Simulation summary

Crystal, Space group, Theory, Remark, Result
Ti₄CoAl₇ intermetallic, "Imm2, orthorhombic", SevenNet-l3i5 (machine-learned potential), -, cell volume V (Z = 2) 367.9 Å³; volume per atom 15.33 Å³
AlBN₂, "P3m1, trigonal", DFT-r2SCAN, -, conventional cell volume 98.30 Å³; number of formula units Z 3
ScZnAl₂ intermetallic, "P4/mmm, tetragonal", DFT-r2SCAN, -, volume of the unit cell (4 atoms) 67.04 Å³
Li₂MgGeSeS₃, "P1, triclinic", r2SCAN+SOC, -, volume of the conventional unit cell (Z = 1) 174.0 Å³
K₂PbCl₂F₂, "I4/mmm, tetragonal", r2SCAN+rVV10, -, unit cell volume (14 atoms) 362.0 Å³; volume per atom 25.86 Å³
La4Zn2N, Fd-3m, DFT-r2SCAN, -, cell volume V (112 atoms) 2839 Å³
LaMgCu₂ intermetallic, "P6₃/mmc, hexagonal", DFT-r2SCAN, -, conventional cell volume (Z = 2) 166.9 Å³
Ca₃Mg₄Zn₄ intermetallic, "Immm, orthorhombic", DFT-r2SCAN, -, cell volume V 520.3 Å³; number of atoms in the cell 22; volume per atom 23.65 Å³
yttrium carbide Y₃C, "Immm, orthorhombic", DFT-r2SCAN, -, volume of the conventional unit cell (Z = 2) 207.0 Å³
sodium manganese oxide NaMnO₂, "P1̄, triclinic", DFT-r2SCAN, -, unit cell volume (4 atoms) 42.78 Å³; volume per atom 10.70 Å³
BaCdPF, P4/nmm, PET-MAD-S 1.6 (machine-learned potential), -, volume of the unit cell (8 atoms) 179.8 Å³; volume per atom 22.47 Å³
lead strontium ruthenium oxide PbSrRu₂O₆, "Imm2, orthorhombic", SevenNet-0 (machine-learned potential), -, conventional cell volume (20 atoms) 252.3 Å³
Ti2N2S, Cmc21, SevenNet-l3i5+D3(BJ) (machine-learned potential), -, volume of the unit cell (20 atoms) 337.8 Å³
calcium technetium fluoride CaTcF₆, "Fm3̄m, cubic", SevenNet-l3i5 (machine-learned potential), -, cell volume (32 atoms) 609.2 Å³
magnesium cadmium fluoride MgCdF₄, "Cmmm, orthorhombic", DFT-PBEsol, -, cell volume V 157.3 Å³; number of formula units Z 2
lead tin titanium oxide Pb₂SnTiO₆, "Pmm2, orthorhombic", DFT (LDA), -, unit cell volume (Z = 1) 127.7 Å³; volume per atom 12.77 Å³
platinum indium silicide PtInSi, "F4̄3m, cubic", r2SCAN+rVV10, -, cell volume 227.6 Å³; number of formula units Z 4; volume per atom 18.97 Å³
LaMg2Ga2, P4/mmm, DFT-r2SCAN, -, volume of the unit cell 115.3 Å³; number of formula units Z 1
SnPbGe2, P-4m2, DFT-PBEsol, -, cell volume V 119.6 Å³; number of atoms in the cell 4
sodium tantalum niobium oxide Na₂TaNbO₆, "R3, rhombohedral", SevenNet-0 (machine-learned potential), -, volume of the unit cell (hexagonal axes) 371.7 Å³; number of formula units Z 3
ScTeCl, "Pmmn, orthorhombic", r2SCAN+D3(BJ), -, unit cell volume 171.3 Å³; number of formula units Z 2
niobium tin rhenium selenide Nb₂SnReSe₈, "Cm, monoclinic", r2SCAN+rVV10, -, unit cell volume (Z = 2) 546.7 Å³; volume per atom 22.78 Å³
Zn2SnSiO6, R3, DFT-r2SCAN, -, "unit cell volume (hexagonal axes, 30 atoms) 294.4 Å³"
CsGeI₃, "P4/mbm, tetragonal", DFT-PBE, -, unit-cell volume (Z = 2) 432.5 Å³; volume per atom 43.25 Å³
tungsten technetium aluminum silicide W₂TcAlSi₅, "I4mm, tetragonal", DFT-r2SCAN, -, cell volume V 241.6 Å³; number of atoms in the cell 18
W₂Ni₃Os₃ intermetallic, "P6̄m2, hexagonal", DFT-PBE, -, unit-cell volume (8 atoms) 108.3 Å³
Ta₂MnIr₃GaGe₂, "P3m1, trigonal", DFT-r2SCAN, -, volume of the unit cell 158.3 Å³; number of atoms in the cell 9
Ta3VSe10, Cm, MACE-MPA-0 (machine-learned potential), doubtful: it relaxed to a cell whose proportions differ from the given one's by over 8%, unit cell volume (28 atoms) 855.2 Å³
Ca₃LaTaAl₃O₁₂, "Amm2, orthorhombic", MACE-MPA-0 (machine-learned potential), -, volume of the conventional unit cell (Z = 2) 456.7 Å³
yttrium aluminum nitride YAl₃N₄, "Pca2₁, orthorhombic", DFT-r2SCAN, -, volume of the conventional unit cell 749.4 Å³; number of formula units Z 8; volume per atom 11.71 Å³
zinc hafnium nitride ZnHfN₂, "I4₁/amd, tetragonal", DFT-r2SCAN, -, unit cell volume (16 atoms) 180.5 Å³
zirconium titanium boride ZrTiB, "Cm, monoclinic", HISS, -, conventional cell volume 179.2 Å³; number of formula units Z 4